compound, space group, system, functional, remark, result
K2PbIn2O6, "C2/m, monoclinic", -, r2SCAN, -, crystallographic density D_x 5.74 g/cc; formation energy with respect to competing phases -11 meV/atom; cohesive energy E_c 4.02 eV per atom
Rb3NbPoSe3, "R3m, rhombohedral", -, r²SCAN+rVV10, -, magnitude of the Nb quadrupole coupling constant 17.6 MHz; highest Nb NQR frequency 2.94 MHz; V_zz(Po) 28.0 ×10²¹ V/m²; quadrupole asymmetry parameter for polonium 0.00; V_zz(Se) 3.71 ×10²¹ V/m²; quadrupole asymmetry parameter for selenium 0.37
ordered Sr2.5Ca0.5AlO4F, "Fmm2, orthorhombic", aluminum-site vacancy (V_Al), HSE06, further charges may be stable, (2+/3+) level's depth below the conduction band minimum 5.46 eV; (+/2+) level relative to the valence band maximum 1.04 eV; (+/2+) level's depth below the conduction band minimum 4.96 eV; (-/+) level relative to the valence band maximum 1.40 eV; (-/+) level's depth below the conduction band minimum 4.60 eV
KRuF6, "R-3m, rhombohedral", -, r²SCAN and HSE06, has imaginary modes, high-frequency dielectric constant ε_∞ 2.31; refractive index n 1.52; optical anisotropy Δn 0.029; normal-incidence reflectance below the band gap 0.043; optical polarizability 8.66 Å³ per formula unit; highest LO frequency of the IR-active modes 712 cm⁻¹
La3RhAl3Ge2, P-62m, -, r2SCAN, -, bulk modulus K 80 GPa
Cs2NiBr5, "I4mm, tetragonal", -, PBE0, -, net magnetic moment μ 0.1 Bohr magnetons per atom
NiTaO4, "I41md, tetragonal", -, r²SCAN+U, -, energy above the convex hull 90 meV/atom; crystallographic density D_x 7.83 g/cc; formation enthalpy with spin-orbit coupling -2.212 eV per atom
Zn3HfO5, P63/mmc, -, r2SCAN, -, average volume per atom 12 Å³ per atom